DFT results

BaAlBO4 in P21/c by DFT (r2SCAN) -> calculated band gap Eg 4.7 eV
MgTlCl3 in #221 by DD-RSH-CAM with spin-orbit coupling -> calculated band gap Eg 6.2 eV
Ga2Te5(NH2)2 in P1 by HSE06+D3 -> calculated band gap Eg 1.8 eV
ZrLi2Br4Cl2 in #9 by hybrid DFT (HSE06) -> calculated band gap Eg 4.0 eV
GaKH2 in #63 by GW (G0W0@r2SCAN) -> calculated band gap Eg 2.3 eV
GaSrGeH in #156, +1% (0001) biaxial strain by mBJ -> calculated band gap Eg 0.9 eV
PtI2Br2 in #139 by hybrid DFT (HSE06) -> calculated band gap Eg 0.0 eV
PdAcGe2Si in #107 by DFT-PBEsol -> calculated band gap Eg 0.0 eV
Sn2Se3 in #63 by DFT-PBE -> calculated band gap Eg 0.1 eV
ZnSe in #216, same cell size and shape as ZnS by DFT-PBE -> calculated band gap Eg 1.8 eV; vs observed: unstrained ZnSe (phase not stated): band gap = 2.7 eV (300 K, direct; zincblende and wurtzite not distinguished)
NiNpB4 in #65 by DFT (r2SCAN) -> calculated band gap Eg 0.0 eV
YGaHf2Se6 in P-31m by hybrid DFT (HSE06) -> calculated band gap Eg 0.1 eV